Calculated properties

Ag$_{2}$Bi$_{2}$PdO$_{6}$ in C2/m by r²SCAN → theoretical band-gap energy 0.57 eV
Rb2BaNpS4 in P2/m by r2SCAN+rVV10 → hole mass along the a-axis 1.2 m₀, b-axis hole mass m$_{h}$,b 1.9 m₀, hole effective mass perpendicular to the ab plane 7.4 m₀
C$_{16}$H$_{12}$FeO$_{2}$Se in P$\bar{1}$ by r2SCAN+rVV10 → energy above the ground-state hull 271 meV/atom, crystal binding energy relative to isolated atoms 5.18 eV per atom, mass density 1.80 g/cm3
PaC2 in I4/mmm by r²SCAN → ΔH$_{f}$ -0.38 eV per atom
CaAl$_{2}$Te$_{4}$ in I422 by B1WC → theoretical min. direct gap 2.295 eV
Fe$_{14}$CoSi in Cmmm by r2SCAN+DMFT at 600 K with a fixed double counting → proportion of states on the magnetic ions at the poorer edge of the DMFT band gap, defined as 0 if the gap is absent or set by a broad band 0.00 %, average long-lived magnetic moment of the Fe atoms from DMFT 1.65 Bohr magnetons
Rh2PtCu in R3m by r²SCAN → absorption cross section per particle volume (C$_{abs}$/V) for a small sphere immersed in water, 400 to 700 nm 9.6 μm²/μm³, absorption cross section per particle volume (C$_{abs}$/V) for a small sphere immersed in water, 700 to 1350 nm 1.8 μm²/μm³
double perovskite LiLa$_{2}$TaO$_{6}$ by r²SCAN → single-axis rms displacement u$_{rms}$ (Li, 298 K) 0.135 Å, single-axis rms displacement u$_{rms}$ (La, 298 K) 0.081 Å, single-axis rms displacement u$_{rms}$ (Ta, 298 K) 0.067 Å, single-axis rms displacement u$_{rms}$ (O, 298 K) 0.091 Å